Calculated properties

| compound | space group | functional | conventional cell volume [Å³] | number of formula units Z |
|---|---|---|---|---|
| SrSc4Pt5 | P4/mmm | r2SCAN+rVV10 | 187.0 | 1 |